Simulation summary

[r2SCAN+rVV10 shifted to the HSE06 gap] NaSrBi in #189: computed offset of the absorption onset above the band gap = 0.20 eV, optical absorption edge at 10 μm⁻¹ (direct transitions only) = 1.94 eV, coefficient of direct absorption for 589 nm light = 14 per μm, η_max of an ideal 0.5 μm thick solar cell (direct transitions only) = 22.5 %
[r2SCAN+rVV10] Y5PtTe4 in #139: average QTAIM atomic volume of Y = 16.9 Å^3, average QTAIM atomic volume of Pt = 38.1 Å^3, average QTAIM atomic volume of Te = 39.4 Å^3